formula	space group	system	functional	remark	result
AsPO2F6	P-1	-	PBE0-1/3	-	calculated direct band gap 8.948 eV
LiMg2RuH7	P6_3/mmc, no. 194	Ru_Mg	r²SCAN with HSE06 band edges	further charges may be stable	(-2/-3) level relative to the valence band maximum 3.92 eV; (-2/-3) level's depth below the conduction band minimum 0.62 eV; (-3/-4) level relative to the valence band maximum 4.30 eV; (-3/-4) level's depth below the conduction band minimum 0.24 eV
Y2MnCoSi2	P-4m2	-	DFT (r2SCAN)	-	average manganese spin moment with its induced spin polarisation included 3.17 μB; average cobalt spin moment with its induced spin polarisation included 0.65 μB
CsYPuI6	P312	-	r²SCAN+U	-	magnetization M 0.67 Bohr magnetons per atom
Ge2SnTe4	C2/m, no. 12	-	DFT (LDA)	-	volume 28.7 A^3/atom
DySBr	Pmmn, no. 59	-	r²SCAN+rVV10 with independent particles and HSE06's gap, where absorption reaches 1 per μm	0.48 eV above the gap	E(α = 1 μm⁻¹) 4.23 eV
Fr2Cl13	P-1	-	r²SCAN+rVV10	-	Bader volume averaged over Fr sites 42.2 Å^3; Bader volume averaged over Cl sites 29.1 Å^3
NpIBrF	R3m	-	r²SCAN+rVV10	-	electron effective mass 47.00 m0
Cr6MnFe	P4/mmm	-	r²SCAN+SOC	-	orbital magnetic moment of iron with spins along c 0.031 μB; m_L(Fe) with spins along the a direction 0.032 μB
BaFeIrP2	I-4m2	-	DFT (r2SCAN)	-	Bader partial charge averaged over Ba sites 1.32 e; Bader partial charge averaged over Fe sites 0.56 e; Bader partial charge averaged over Ir sites -0.57 e; Bader partial charge averaged over P sites -0.66 e
Ca4Mg4Fe3H22	P-43m, no. 215	-	DFT (r2SCAN)	-	maximum TSM electromechanical coupling k² 0.6 %; maximum e_31,f 0.19 C/m²; largest energy harvesting figure of merit e_31,f²/ε 0.28 GPa
Cd3HgSn2Si2P8	C2, no. 5	-	PET-MAD-S 1.6 (machine-learned potential)	-	arithmetic mean of the Voigt and Reuss shear moduli 31.05 GPa; Hill-averaged Young's modulus 80.65 GPa; maximum zone-centre vibrational frequency of the computational cell 506.3 cm-1; ΔE_mix vs. Ama2 Hg2SnSiP4 and Ama2 Cd2SnSiP4 -1.176 meV per atom; VRH Poisson's ratio 0.298; polycrystalline P-wave velocity 4.751 km s⁻¹
YSc4Rh5	P4/mmm, no. 123	-	DFT (r2SCAN)	-	reflection dip wavelength λ_dip 430 nm; minimum reflectance of the dip 28 %
BaZrSe3	C222_1, no. 20	-	r²SCAN+rVV10	-	color coordinate L* 63; CIELAB a* (+ red, − green) -4; b* coordinate in CIELAB colour space -2; colour coordinate C* (CIELAB) 5
CoAlF6	R-3, no. 148	-	PBEsol+DMFT	-	maximum PM-phase persistent d-shell moment 3.822 μB; largest unscreened (instantaneous) d-shell local moment 3.842 μB
Cd4SnS5	I4/mmm	at 0.5 GPa	DFT (r2SCAN)	-	lowest ω_opt(Γ) (< 0 if imaginary) 41.93 cm-1